Task: estimate the r2SCAN+U result for doubly ordered perovskite NaHoNiWO6.
Answer: average on-site harmonic force constant for sodium 59 N/m, average on-site harmonic force constant for holmium 230 N/m, average on-site harmonic force constant for nickel 186 N/m, average on-site harmonic force constant for tungsten 705 N/m and average on-site harmonic force constant for oxygen 229 N/m